{"compound": "F1 La1 Pb1 S2", "space_group": "No. 129", "method": "optPBE-vdW", "remark": "doubtful: the cell is unstable against strain in DFT", "single-crystal elastic constant C11 [GPa]": 99.34, "single-crystal elastic constant C12 [GPa]": 41.81, "single-crystal elastic constant C13 [GPa]": 37.04, "single-crystal elastic constant C33 [GPa]": 76.28, "single-crystal elastic constant C44 [GPa]": -6.19}
{"compound": "CsSCN", "space_group": "Pnma", "method": "BLYP", "remark": "it relaxed far from the starting structure; from a calculation that gave no moduli", "single-crystal elastic constant C11 [GPa]": 10.9, "single-crystal elastic constant C12 [GPa]": 0.3, "single-crystal elastic constant C13 [GPa]": 5.3, "single-crystal elastic constant C33 [GPa]": 9.7, "single-crystal elastic constant C44 [GPa]": 1.0, "single-crystal elastic constant C66 [GPa]": -4.4}
{"compound": "SnAlSe", "space_group": "P4/nmm", "method": "optPBE-vdW", "remark": "doubtful: the cell is unstable against strain in DFT", "single-crystal elastic constant C11 [GPa]": 64.67, "single-crystal elastic constant C12 [GPa]": 61.07, "single-crystal elastic constant C13 [GPa]": 13.03, "single-crystal elastic constant C33 [GPa]": 64.29, "single-crystal elastic constant C44 [GPa]": -1.76}
{"compound": "Mg2 Pd1 Zr1", "space_group": "No. 123", "method": "SevenNet-0 (machine-learned potential)", "remark": "doubtful: it relaxed to a cell whose proportions differ from the given one's by over 8%", "single-crystal elastic constant C11 [GPa]": 77.72, "single-crystal elastic constant C12 [GPa]": 79.11, "single-crystal elastic constant C13 [GPa]": 68.52, "single-crystal elastic constant C33 [GPa]": 104.5, "single-crystal elastic constant C44 [GPa]": 32.69}
{"compound": "Pb3 Se4 Zn1", "space_group": "No. 215", "method": "PET-OMat-S (machine-learned potential)", "single-crystal elastic constant C11 [GPa]": 39.58, "single-crystal elastic constant C12 [GPa]": 33.01, "single-crystal elastic constant C44 [GPa]": -7.37}
{"compound": "Fe1 La1 O6 Sr2", "space_group": "No. 225", "method": "PBEsol", "remark": "not the ground state", "single-crystal elastic constant C11 [GPa]": 266.9, "single-crystal elastic constant C12 [GPa]": 75.65, "single-crystal elastic constant C44 [GPa]": -29.21, "largest on-site spin moment [Bohr magnetons]": 2.341}
{"compound": "Cu1 Ir2 Zr3", "space_group": "No. 123", "method": "SevenNet-0 (machine-learned potential)", "single-crystal elastic constant C11 [GPa]": 151.2, "single-crystal elastic constant C12 [GPa]": 158.0, "single-crystal elastic constant C13 [GPa]": 120.6, "single-crystal elastic constant C33 [GPa]": 144.7, "single-crystal elastic constant C44 [GPa]": 31.07}
{"compound": "diiron phosphide (Fe2P)", "space_group": "No. 189", "method": "PBE+U", "remark": "in the listed cell's axes, as a mean over any domains of the calculated Amm2 structure", "single-crystal elastic constant C11 [GPa]": 156, "single-crystal elastic constant C12 [GPa]": 37.9, "single-crystal elastic constant C13 [GPa]": 48.9, "single-crystal elastic constant C33 [GPa]": 135, "single-crystal elastic constant C44 [GPa]": 51.5, "single-crystal elastic constant C66 [GPa]": 59.2}
{"compound": "silicon tetrahydride (SiH4)", "space_group": "No. 217", "method": "vdW-DF-cx", "single-crystal elastic constant C11 [GPa]": 2.05, "single-crystal elastic constant C12 [GPa]": 1.87, "single-crystal elastic constant C44 [GPa]": 2.96}
{"compound": "BaLaN", "space_group": "P4/nmm", "method": "HSE06", "remark": "doubtful: the cell is unstable against strain in DFT", "single-crystal elastic constant C11 [GPa]": 42.08, "single-crystal elastic constant C12 [GPa]": 61.94, "single-crystal elastic constant C13 [GPa]": 8.52, "single-crystal elastic constant C33 [GPa]": 18.05, "single-crystal elastic constant C44 [GPa]": 13.60}